DFT results

Crystal & Space group & System & Method & Remark & WF [eV] & measured \\
\hline
(211) cubic Sr6Al7O16 surface & I-43d & terminated by a half layer of O, with O and Sr beneath & r²SCAN & - & 2.7 & - \\
(221) CsCl-type ScRh surface & - & - & r²SCAN & - & 3.4 & - \\
WMnIr6 & P4/mmm & (100) surface, ending in 2 Ir over WIr & r²SCAN & - & 4.7 & - \\
Y4ZrN5 & I4/mmm & (110) surface & r²SCAN & - & 1.9 & - \\
(110) cubic Hf3ZrBN3 surface & Pm-3m & terminated by a half layer of Hf2N2, with HfZrBN beneath & r²SCAN & - & 2.6 & - \\
(100) monoclinic Ag3CrF7 surface & Cm & terminated by a half layer of F, with F beneath & r²SCAN & - & 6.5 & - \\
(10-11) hexagonal YCr6Ge6 surface & P6/mmm & 11.6 Å film & r²SCAN & - & 4.6 & - \\
tetragonal Ti5Si3 (pentatitanium trisilicide) & I4/mcm & (101) slab, Si-terminated, with Ti beneath & r²SCAN & - & 4.3 & Ti5Si3 (P63/mcm): work function 3.71 eV \\
(100) monoclinic RbAgInCl6 surface & C2 & 10.4 Å film & HSE & - & 6.6 & - \\
Ta2Au & P42/mnm & (110) surface, ending in TaAu (out of TaAu2) over Ta2Au2 & r²SCAN & - & 4.5 & - \\
(001) tetragonal Ni7Pt4Te surface & I4/mmm & - & r²SCAN & - & 4.5 & - \\
(110) tetragonal TiWCr2N2 surface & P4mm & 6.2 Å film & HSE & - & 4.0 & - \\
(100) orthorhombic Sc2Pt2Ga surface & Immm & 8.5 Å film & r2SCAN+SOC & - & 4.2 & - \\
(20-3) monoclinic V32N3 surface & P2/m & - & r²SCAN & - & 3.8 & - \\
(111) L12 YPt3 surface & Pm-3m & YPt3-terminated, with YPt3 beneath & r²SCAN & - & 4.3 & - \\
(101) orthorhombic ordered Zr1.5Ti0.5Bi surface & Immm & terminated by a half layer of Ti, with Zr beneath & r²SCAN & - & 3.3 & - \\
PtCuAl4 & C2/m & (100) surface, 13.4 Å film & HSE & - & 4.3 & - \\
(310) tetragonal Ac2InGe2 surface & P4/mbm & - & GGA-PBEsol & - & 3.2 & - \\
(001) tetragonal SrGaN surface & P4/nmm & - & r²SCAN & - & 1.4 & - \\
(110) cubic Fe7Co surface & Im-3m & terminated by 4 Fe, with Fe3Co beneath & r²SCAN & - & 4.9 & - \\
(10-11) rhombohedral Zr3ON surface & R-3 & - & r²SCAN & - & 2.8 & - \\
(010) orthorhombic La2In surface & Pnma & 11.1 Å film & r²SCAN & - & 3.1 & - \\
(211) orthorhombic Ba2Pd5Sn3 surface & Ibam & - & r²SCAN & - & 3.4 & - \\
(100) monoclinic Ba3Pd7In2 surface & C2/m & 14.0 Å film & AM05 & - & 2.8 & - \\
(001) monoclinic RhPt2Pd8 surface & C2/m & 5.9 Å film & r²SCAN & - & 5.1 & - \\
(100) perovskite NaOsO3 surface & - & 8.0 Å film & HSEsol+SOC & - & 5.0 & - \\
rock-salt YSb & Fm-3m & (001) surface, 18.4 Å film & GGA-PBEsol & - & 4.2 & - \\
CuAl2O4 & Fd-3m & (100) surface, ending in 2 O over 2 Al and 2 O & r²SCAN & - & 6.3 & - \\
(113) monoclinic Mg6AgGa3 surface & P21/m & - & r²SCAN & - & 3.8 & - \\
(100) orthorhombic LaMg5Ir2 surface & Immm & LaMg5Ir2-terminated, with LaMg5Ir2 beneath & r²SCAN & - & 3.6 & - \\
rhombohedral NbV3Te8 & R-3m & ultrathin sheet, 1 layer & r2SCAN+rVV10 & doubtful: the cells may differ in a second way, such as a distortion that only some of them made, so their differences needn't come from the stated change & 4.9 & - \\
(110) cubic HfRu2Ge surface & Fm-3m & 4.4 Å film & r2SCAN+SOC & - & 4.2 & - \\